First-principles data

* LaNiAs2 (P4/nmm), double counting: fixed, bands: r2scan, kelvin: 600: r²SCAN+DMFT at 600 K with a fixed double counting DMFT magnetic-ion character of the band-edge states (lesser of the two edge values, 0 if there is no gap or a broad band defines it) 0.00 %, electronic heat capacity coefficient by DMFT 9.04 mJ/(mol K²)